First-principles data

formula  space group  case  theory  remark  net moment [μB per atom]
MnBrCl  Pmn21  -  r²SCAN+U+rVV10  -  0.00
La₂MgNiO₆  P2₁/c  -  PBE  -  0.00
Nb2N3  C2/c  -  r2SCAN  -  0.00
FePtNi3  I4mm  +2% biaxial strain in the (001) plane  PBEsol  -  1.01
tetragonal LiMnO₂  -  -  r²SCAN+U  -  0.00
Cs₂TlCrF₆  Fm3̄m  -  r2SCAN  the magnetic order is undecided  0.00
Ca₂Ni₅O₈  Immm  -  PBE+U  -  0.13
VS2  -  sheet, two layers, turned 180°, S over S  LDA  -  0.12
HfBe2  Fd-3m  -  r2SCAN  -  0.34
YAlWO₆  P312  -  r2SCAN  -  0.00
Lu₈Os₃O₁₂F₂₄  P4̄m2  -  r2SCAN  -  0.00
YThW2N6  R32  -  r2SCAN  -  0.00